Compound & Space group & Case & Method & Remark & Result \\
\hline
Tl6SeS2 & P31m & - & r2SCAN+rVV10 shifted to the HSE06 gap & - & ordinary index no at 589 nm (E ⊥ c) 4.32; refractive index for 589 nm light polarised parallel to the c-axis 5.07 \\
LiGdHg5Cd5Te6Se6 & P1 & - & HSE & - & calculated bandgap energy 0.84 eV \\
Fe2B2O5 & P-1 & - & rev-vdW-DF2 & - & volume 9.7 Å³/atom \\
Rb5PSe4F2 & Amm2 & - & r2SCAN+rVV10 & - & energy separation between the two highest valence bands 0.10 eV \\
NiAs-type BaO & P63/mmc & O vacancy, in the growth that favours it most & r2SCAN with HSE06 band edges & further charges may be stable & E_form at the VBM (q = +2) -4.71 eV; E_form at the VBM (q = +1) -2.57 eV; E_form at the VBM (q = 0) 0.78 eV \\
Sr2ScWO6 & R-3 & - & r2SCAN+U & - & main component Vzz of the EFG tensor at Sr 2.19 ×10²¹ V/m²; asymmetry parameter of the electric field gradient at Sr 0.02; unsigned quadrupole coupling constant (QCC) of Sr 16.2 MHz; highest-frequency Sr NQR line 2.70 MHz; main component Vzz of the EFG tensor at Sc 0.58 ×10²¹ V/m²; asymmetry parameter of the electric field gradient at Sc 0.01 \\
MoCr3 & Fm-3m & - & r²SCAN & - & unscreened Drude plasma energy 3.38 eV; position of the lowest plasmon resonance 10.39 eV; absorptance averaged over the solar spectrum in the opaque limit 44 %; daylight transmittance of a 10 nm film 9 %; average imaginary part of the interband relative permittivity (800–2500 nm) 17 \\
Ni8Sb & I4/mmm & (100) surface, 11.3 Å film & HSE12s & - & magnetization M 0.77 μB per atom \\